We ran vdW-DF3-opt2 on ZrH$_2$O (P6$_3$/mmc) and found that its conventional cell volume is 70.48 Å³ and its number of formula units Z is 2.
When Nb$_6$MoPd (Fmmm) is calculated with r²SCAN, the unit cell volume is 553.5 Å³ and the number of formula units Z is 4.